First-principles data

Calculations on GeC (P-3) with r2SCAN+rVV10 (remark: the magnetic order is undecided) yield a total magnetic moment of 0.05 μB/formula unit.
Calculations on Mn2Au3Sb3 (C2/m) with r2SCAN+rVV10 yield a total magnetic moment of 0.00 μB/formula unit.
Calculations on Li2SiAs2 (Fdd2) with DFT (r2SCAN) yield a net magnetic moment per formula unit of 0.00 μB.
Calculations on Rh5Fe (P4/mmm) with DFT-PBEsol (remark: not the ground state) yield a total magnetic moment of 2.39 μB/formula unit.
With HSE03, we obtain for MnO2 (Pnnm) a total magnetic moment of 0.00 μB per formula unit.
With r2SCAN+U+rVV10, we obtain for WF4 (Fmmm) a magnetic moment of 0.00 μB/formula unit.
Calculations on Co2Al2PbSi (Imma) with GAM (remark: another spin order may be lower) yield a total magnetic moment per formula unit of 1.03 μB.
Calculations on Cs2IrCl4Br2 (I4/mmm) with DFT-PBEsol (remark: another spin order may be lower) yield a net magnetic moment of 1.0 μB/formula unit.